{"compound": "AgBiP2Se6", "space_group": "#148", "method": "r²SCAN", "unit cell volume (hexagonal axes) [Å³]": 1655, "number of atoms in the cell": 60, "volume per atom [Å³]": 27.59}